Simulation summary

According to DFT-r2SCAN, Ti5Si3 [P63/mcm] has a phonon-limited resistivity at 300 K along the most conductive direction (r2SCAN, with any spin-orbit correction) of 30.72 μΩ-cm.